Calculated properties

WSn7O16 in R-3; DFT (r2SCAN); unit cell volume (hexagonal axes, Z = 3) 797.8 Å³; volume per atom 11.08 Å³
SnNiAg2 in Fm-3m; MS2; unit cell volume (16 atoms) 259.5 Å³; volume per atom 16.22 Å³